DFT results

ErMg2 (#227) by DFT-PBEsol → net magnetization 0.80 μB/atom
InAs (#129) by r2SCAN+rVV10 → net magnetization 0.00 μB/atom
La4CoPt3 (Pmm2) by DFT-r2SCAN → net magnetization 0.00 μB/atom
FeGe2F6 (#2), under biaxial strain of -3% in the (001) plane by DFT-r2SCAN → net magnetization 0.44 μB/atom
Ti3SnO (Cmcm) by r2SCAN+rVV10 → net magnetization 0.00 μB/atom
Sn4CoFe (100) (#97), film 12.6 angstroms in thickness by DFT-HSE06 → net magnetization 0.60 μB/atom
AlGa2O4 (#160) by DFT-r2SCAN → net magnetization 0.00 μB/atom
CeRbS2 (#166) by r2SCAN+rVV10 → net magnetization 0.25 μB/atom
InZn4P5 (#2) by r2SCAN+rVV10 → net magnetization 0.00 μB/atom
Nb4AlO10 (#136) by DFT-r2SCAN (remark: the magnetic order is undecided) → net magnetization 0.07 μB/atom
beta-Sn3Co by DFT-r2SCAN → net magnetization 0.00 μB/atom
InRbTe (#63) by DFT-r2SCAN → net magnetization 0.00 μB/atom
BiNaTe2 (#141) by DFT-r2SCAN → net magnetization 0.00 μB/atom
Ga5Co6Cr (#65) by DFT-r2SCAN → net magnetization 0.00 μB/atom
RuCoPbO6 (#149) by r2SCAN+U → net magnetization 0.33 μB/atom
Zn3Ni4Fe (#123) by DFT-r2SCAN (remark: the magnetic order is undecided) → net magnetization 0.00 μB/atom
Al12Ru4Er3 (#194) by DFT-r2SCAN (remark: 4f moments left out; the magnetic order is undecided) → net magnetization 0.04 μB/atom
CrGa3Cd2O8 (#166) by r2SCAN+U → net magnetization 0.00 μB/atom
LuSmSi (#139), constrained to the SmScSi lattice by DFT-PBEsol → net magnetization 2.00 μB/atom
Sn3Sc5 (#193) by HSEsol → net magnetization 0.00 μB/atom
CuGd2TlS4 (#63) by DFT-r2SCAN → net magnetization 0.00 μB/atom
PdFeS2 (#187), under an applied pressure of 8 GPa by DFT-HSE06 (remark: doubtful) → net magnetization 0.71 μB/atom
La2Mo2O9 (P-1) by r2SCAN+U → net magnetization 0.00 μB/atom
CdTe (#181) by r2SCAN+rVV10 → net magnetization 0.00 μB/atom